Calculated properties

r²SCAN+rVV10 gives BaIn2Te2Se2 (Cccm) an In–Se nearest-neighbor distance of 2.59 angstrom, an In–Te nearest-neighbor distance of 2.80 angstrom and a Ba–Se nearest-neighbor distance of 3.46 angstrom. r2SCAN meta-GGA predicts that trigonal AgPdAsO6 (P-31c) has an energy above hull (E_hull) of 92 meV atom⁻¹, an energy of cohesion of 3.61 eV per atom and a ρ of 6.47 g/cc. r2SCAN meta-GGA predicts that Ba2Rh6SnAs (R-3) has an interband part of Im ε(ω) at a photon energy of 3 eV of 12 and an interband part of Im ε(ω) at a photon energy of 5 eV of 4.9. r2SCAN meta-GGA predicts that orthorhombic Sc3PtC4 (Immm) has a ρ of 6.67 g/cc, a ΔE vs. competing phases of 71 meV atom⁻¹, an energy of cohesion of 6.60 eV per atom and an electronic DOS g(EF) of 0.17 per eV per atom. r2SCAN meta-GGA predicts that TlBS3 (P21/c) (at 300 K) has a κ-weighted median phonon group velocity for transport along the most conductive direction of 1.7 km s⁻¹ and a median relaxation time of heat-carrying phonons along the highest-κ direction of 1.3 ps. r²SCAN+rVV10 gives monoclinic Cs2Sn2Se2S (C2/m) a Bader partial charge averaged over Cs sites of 0.78 e, a Bader partial charge averaged over Sn sites of 0.80 e, a Bader partial charge averaged over Se sites of -1.01 e and a Bader partial charge averaged over S sites of -1.13 e. r2SCAN meta-GGA gives tetragonal LaPd4S2 (P42/mnm) a Pd–S nearest-neighbor distance of 2.47 angstrom and a La–S nearest-neighbor distance of 3.07 angstrom. r²SCAN+rVV10 predicts that orthorhombic C7H9Br4NTi (Aea2) has a volume per atom of 14.1 A^3/atom.